Simulation summary

1. I3Y in R-3, temperature: 300 K: r2SCAN+rVV10 size of cubic forces relative to harmonic forces in per cent for classical thermal motion 21, four-phonon share of heat-carrying phonon scattering in per cent 18, percentage of κ_lat carried by phonon coherences 9
2. CaN2Si in Pbca, temperature: 600 K: r²SCAN size of cubic forces relative to harmonic forces in per cent for classical thermal motion 18, four-phonon share of heat-carrying phonon scattering in per cent 16, percentage of κ_lat carried by phonon coherences 56
3. Cu2O3Sr in Cmmm, temperature: 300 K: r²SCAN size of cubic forces relative to harmonic forces in per cent for classical thermal motion 20, four-phonon share of heat-carrying phonon scattering in per cent 6, percentage of κ_lat carried by phonon coherences 4
4. Mn3O6W in R-3, temperature: 300 K: r2SCAN+U size of cubic forces relative to harmonic forces in per cent for classical thermal motion 17, four-phonon share of heat-carrying phonon scattering in per cent 11, percentage of κ_lat carried by phonon coherences 33